Simulation summary

r2SCAN + spin-orbit coupling predicts that Ba₅Sb₃F (I4/mcm, #140) (remark: The undoped crystal's own electrons and holes change the coefficient by 10 μV/K or more up to 10¹⁸ per cm³ at 900 K, and the second set's often at heavier doping and lower temperature too. Those values hang on the gap, and on giving electrons and holes the same relaxation time. r2SCAN usually makes a gap too narrow. HSE06 gives these bands a gap of 0.95 eV) has a thermoelectric power of the undoped crystal at 600 K of -74 μV/K and a thermoelectric power of the undoped crystal at 900 K of -78 μV/K.
r2SCAN meta-GGA predicts that CaRh2Ga3 (P6/mmm) has a spectral extent of optical hyperbolicity of 0.00 eV and a ⟨ε2^inter⟩ (800–2500 nm) of 35.
r2SCAN meta-GGA gives Nd3Ni2Sn7 (Cmmm) a crystallographic density Dx of 7.96 g cm⁻³, a decomposition energy ΔEd (compound minus competing phases) of 21 meV per atom and a total DOS at the Fermi energy of 0.29 per eV per atom.
SCAN+rVV10 predicts that CaPtH2 (R-3m) has an average electron effective mass of 0.23 m_0.
r2SCAN meta-GGA gives K2TiSi3O9·H2O (P212121) a principal EFG component Vzz at the Ti site of -1.19 ×10²¹ V/m², a quadrupole asymmetry parameter for titanium of 0.80, a magnitude of e²qQ/h at the Ti site of 7.11 MHz and a highest ν_NQR(Ti) of 1.42 MHz.
r2SCAN+rVV10 gives 1T-NbTe2 (P-3m1) a net magnetization of 0.00 μ_B/atom.
r2SCAN+U gives CuCr2PaO8 (I-4m2) an energy above hull (E_hull) of 155 meV per atom, a crystallographic density Dx of 5.72 g cm⁻³ and a formation energy with SOC of -2.194 eV atom⁻¹.
HSE06+D3 predicts that AuZnCuSiTe₄ (I4̄, #82) has a calculated bandgap of 1.30 eV.
r2SCAN meta-GGA gives Rh₂La₃Ge₄ (C2/m, #12) a number of 5d electrons per lanthanum atom in filled states of 2.0, a barycentre of the filled part of the La 5d band referenced to the Fermi energy of -2.34 eV, a number of 4f electrons per lanthanum atom in filled states of 0.2, a barycentre of the filled part of the La 4f band referenced to the Fermi energy of -1.55 eV, a number of 4d electrons per rhodium atom in filled states of 8.4 and a barycentre of the filled part of the Rh 4d band referenced to the Fermi energy of -2.39 eV.
OFR2 predicts that ScZn2Al (P4/mmm) (on the lattice of ScZn2Ga) has a density of states N(E) averaged over approximately EF ± 0.2 eV of 0.591 states/eV per atom and a mean carrier speed at the Fermi energy of 5.563 10⁵ m/s.
r2SCAN+rVV10 predicts that AgTlICl (P3m1, #156) has a formation energy of -0.68 eV atom⁻¹.
r2SCAN+rVV10 gives RbAl3SnAs4 (P3m1) a cell volume per atom of 26.1 A^3/atom.
HSE06 hybrid DFT predicts that Li₂KSeCl (I4mm, #107) has a cell volume per atom of 23.6 A^3/atom.
r2SCAN+U gives BaLa2Mn3O9 (P-3c1) a plasma frequency ωp of 2.48 eV, an RMS Fermi velocity of 6.97 ×10⁵ m/s, a ρλ of 58.2 ×10⁻¹⁶ Ω m², a smallest intraband plasma frequency of 2.14 eV, a maximum Drude plasma frequency of 2.63 eV and a resistivity scaling figure of merit ρλ for the best axis of 52.1 ×10⁻¹⁶ Ω m².
r2SCAN meta-GGA predicts that BaSn2O3 (C2) has a frequency of the highest polar LO mode of 695 1/cm.
r2SCAN+rVV10 shifted to the HSE06 gap gives C8H10K2N2Zn (C2/c) a lowest photon energy with direct absorption coefficient α_dir ≥ 1 μm⁻¹ of 6.31 eV, a calculated absorption threshold measured from the band-gap energy of 0.22 eV, a lowest photon energy with direct absorption coefficient α_dir ≥ 10 μm⁻¹ of 6.44 eV, a linear absorption coefficient (direct transitions, 589 nm) of 0.00 per μm and a maximum theoretical PV efficiency for a 0.5-micrometer-thick absorber (direct absorption only) of 0.0 %.
r2SCAN+rVV10 predicts that Ge₃AsP₂ (C2/m, #12) has an in-plane electron effective mass of 0.35 m_0, an electron DOS effective mass of 1.0 m_0, an electron effective density of states (Nc) at room temperature of 2.6e+19 per cm³, an energy of the next conduction band above the lowest one of 0.19 eV, an effective mass (holes) of 0.42 m_0 and an in-plane hole mass of 0.79 m_0.
r2SCAN+U predicts that MoHoSr₂O₆ (P2₁/c, #14) has an average spin moment per Mo atom including induced moments of 1 μ_B.
r2SCAN+rVV10 predicts that In2GaF5 (C2/c) has an average electron effective mass of 0.57 m_0.
Boltzmann equation in the hybrid HSE06 gives InGa2P3 (I-4m2) (temperature: 300) an average lattice thermal conductivity at room temperature from the Boltzmann transport equation (HSE06) of 52.55 W m⁻¹ K⁻¹, a lowest directional lattice thermal conductivity at room temperature from the Boltzmann transport equation with HSE06 of 38.85 W m⁻¹ K⁻¹, an anisotropy factor κ_lat(max)/κ_lat(min) at room temperature from the BTE with the HSE06 hybrid functional of 1.53, an average phonon broadening relative to mode frequency at room temperature from the BTE with the HSE06 hybrid functional of 0.39 % and an off-diagonal fraction κOD/κL at room temperature from phonon Boltzmann transport at the HSE06 level of 0.11 %.
PBEsol+DMFT predicts that B2 RuSc has a largest long-lived d-shell local moment in the paramagnetic state of 0.086 μ_B, a largest instantaneous d-shell magnetic moment of 1.421 μ_B and a quasiparticle mass enhancement factor m*/mb of 1.115.
HSE06 hybrid DFT gives pyrochlore Y2Ti2O7 (Fd-3m) a calculated minimum direct band gap of 4.56 eV.
HSE06 hybrid DFT predicts that the (01-13) surface of Ca3Cu2Zn2As4 (P-3m1) (ending in Zn over As, from the bulk band edges) has an E_vac − E_VBM of 3.52 eV.
Meep, on r2SCAN predicts that RhNiB (C2/m, #12) has a wire-grid polarisation extinction ratio for 365 nm light of 28.2 dB and a transmission of the wire grid at 365 nm of 65 %.